Formula	Space group	Method	Result
GaAlAsSb	Pm	PET-OMat-S+D3(BJ) (machine-learned potential)	volume of the conventional unit cell 207.1 Å³; number of atoms in the cell 8
L12 Ir3Sc	-	r²SCAN	volume of the conventional unit cell (Z = 1) 60.12 Å³
trigonal IrNaS2	P-3m1, #164	r²SCAN	unit-cell volume (4 atoms) 71.80 Å³; volume per atom 17.95 Å³
tetragonal I4Te	I4_1/amd, #141	HSE06+D3	unit cell volume 3587 Å³; number of formula units Z 16